- CoGaSn2 (space group Cmce): PBE cell volume V 634.6 Å³, number of formula units Z 8
- hexagonal Ge2Ni3Ti (space group P63/mmc): r2SCAN cell volume V 150.9 Å³, number of atoms in the cell 12, volume per atom 12.57 Å³